Computed values

At the HSE06 hybrid DFT level, BrF4I3Rb4 (space group Amm2) shows a computed band gap of 2.6 eV. At the HSE06 hybrid DFT level, B3ReU (space group P63/mmc) (biaxially strained by +2.4% in the (0001) plane) shows a computed band gap of 0.0 eV. According to HSE06 hybrid DFT, HgMgTe4Zn2 (space group P3m1) (-3% biaxial strain parallel to (0001), zero out-of-plane strain) has a computed band gap of 1.4 eV. At the r2SCAN meta-GGA level, YPtZn2Al (space group Imm2) shows a computed band gap of 0.0 eV. At the HSE06 hybrid DFT level, Mg3Pd4Y (space group P4/mmm) shows a computed band gap of 0.0 eV. At the HSE06 hybrid DFT level, I3KO13V2 (space group Ima2) (single point on the r2SCAN geometry) shows a computed band gap of 2.8 eV. At the HSE06 hybrid DFT level, Rb3Nd2SmTe6 (space group C2/m) (remark: 4f levels left out) shows a computed band gap of 1.9 eV. At the HSE06 hybrid DFT level, C2SV4Zn (space group P-6m2) shows a computed band gap of 0.0 eV. According to DD-r2SCANH+SOC, GeO8Si2Ti (space group Immm) has a computed band gap of 4.4 eV. According to DFT (PBEsol), Cd4SSe4Zn (space group R3m) has a computed band gap of 0.5 eV. According to DD-RSH-CAM, MgO6TeZr (space group P312) (biaxially strained by +2% in the (11-20) plane) has a computed band gap of 6.0 eV. At the HSE06 hybrid DFT level, FeIr8 (space group I4/mmm) (biaxially strained by +2% in the (001) plane) shows a computed band gap of 0.0 eV. At the DFT (PBEsol) level, LiHfRh4Zn2 (space group P4/mmm) shows a computed band gap of 0.0 eV. At the r2SCAN meta-GGA level, Sc2Au2SnGe (space group P-4m2) shows a computed band gap of 0.3 eV. According to SCAN, L10 PtV has a computed band gap of 0.0 eV. According to HSE06 hybrid DFT, MnRh2 (space group C2/m) (remark: not the ground state) has a computed band gap of 0.0 eV. According to HISS+SOC, HgSeSn (space group Cmme) (+2% biaxial strain parallel to (001), zero out-of-plane strain) has a computed band gap of 0.0 eV. At the HSEsol level, Cu2GeSe4Sr (space group Ama2) shows a computed band gap of 1.8 eV. At the r2SCAN meta-GGA level, IrLa3Zn3 (space group C2/m) shows a computed band gap of 0.0 eV. According to HSE06 hybrid DFT, Rb2Se5V (space group C2) has a computed band gap of 1.4 eV. At the r2SCAN meta-GGA level, CuPt2Zn5 (space group I4/mmm) shows a computed band gap of 0.0 eV. According to r2SCAN meta-GGA, PuIr3B2 (space group P6/mmm) has a computed band gap of 0.0 eV. At the HSE06 hybrid DFT level, ordered HgTe0.75Se0.25 (space group P-43m) shows a computed band gap of 0.0 eV. At the r2SCAN+rVV10 level, La3Sb5Sc (space group P63/mcm) shows a computed band gap of 0.0 eV.